First-principles data

crystal & space group & system & theory & result & measured \\
\hline
tetrafluorogermane & C2/c & - & HSE06+D3 & density 3.149 g/cm³; mean distance to the nearest neighbour 1.690 Å; β of the conventional cell 117.0 °; mean distance from the Ge site to its 4 nearest neighbours 1.690 Å & GeF4 (phase not stated): density 3.148 g/cm³ (78 K) \\
NaCm(SO$_{4}$)$_{2}$ & P-1 & - & r2SCAN shifted to the HSE06 gap & onset of direct absorption at 1 per μm 7.09 eV; calculated onset above band gap 0.12 eV; onset of direct absorption at 10 per μm 9.20 eV; direct absorption at 589 nm 0.00 per μm; efficiency of an ideal solar cell 0.5 μm thick by direct absorption 0.0 % & - \\
PuMgBa$_{2}$O$_{6}$ & Fm-3m & - & r2SCAN+U & volume 14.5 Å³/atom & - \\
InSiTe3 & P-31m & (10-13) surface, ending in Te over Te, SiTe, In, Te and Te, from the bulk band edges & HSE06 hybrid DFT & surface ionization energy 5.55 eV & - \\
CH$_{3}$KN$_{2}$O & Pbca & - & r2SCAN+rVV10 & energy above hull 31 meV/atom; cohesive energy 4.25 eV/atom; density 1.95 g/cm³ & - \\
Ca2CdOsO6 & R3 & - & HSE06 hybrid DFT & calculated least direct gap 1.03 eV & - \\
Fe$_{3}$Ti$_{3}$Ge$_{2}$Si & P-62m & - & r2SCAN meta-GGA & shear modulus 90.9 GPa; Young's modulus 226 GPa; Poisson ratio 0.25; density 6.52 g/cm³; hydrostatic bulk modulus 148 GPa; universal anisotropy index 0.80 & - \\
tetragonal potassium azide & I4/mcm & uniaxial strain ε = -3% along [100] & DFT-LDA & energy relative to the unstrained cell 2.180 meV/atom; uniaxial stress, positive in tension -1.578 GPa & - \\
Be$_{7}$HgTe$_{8}$ & F-43m & - & r2SCAN+rVV10 & net magnetic moment 0.00 μB/atom & - \\
melilite-type Be$_{2}$La$_{2}$GeO$_{7}$ & - & - & r2SCAN meta-GGA & electron density of states mass 0.57 m_e; effective density of conduction states at 300 K 1.1e+19 per cm³; distance to the next conduction band 0.34 eV; hole mass 2.8 m_e; hole density of states mass 2.6 m_e; effective density of valence states at 300 K 1e+20 per cm³ & - \\
Zn5Se4S & R3m & - & r2SCAN meta-GGA & distance to the next valence band 0.00 eV & - \\
ordered YOBr$_{0.5}$I$_{0.5}$ & P4mm & +4.5% shear, axes [110] and [001] & HSE06+D3 & lowest optical phonon at the zone centre (negative if imaginary) 54.46 cm⁻¹ & - \\
Ba4WSnO8 & P4/mmm & - & MACE-MPA-0 (machine-learned potential) & elastic constant C44 43.27 GPa; Poisson's ratio (Hill average) 0.276; longitudinal speed of sound in a polycrystal 4.758 km/s; transverse speed of sound in a polycrystal 2.646 km/s; elastic Debye temperature 342.1 K & - \\
CdSc2SiO6 & R3 & - & MACE-MPA-0 (machine-learned potential) & bulk modulus 160 GPa & - \\
Pu$_{2}$CsF$_{7}$ & Cmmm & - & r2SCAN meta-GGA & net magnetic moment 0.00 μB/atom & - \\
ScPrGe & I4/mmm & - & r2SCAN meta-GGA & plasma frequency 2.20 eV; rms Fermi velocity 3.09 ×10⁵ m/s; resistivity times mean free path 33.9 ×10⁻¹⁶ Ω m²; lowest plasma frequency 1.50 eV; highest plasma frequency 2.47 eV; resistivity times mean free path along best axis 26.7 ×10⁻¹⁶ Ω m² & - \\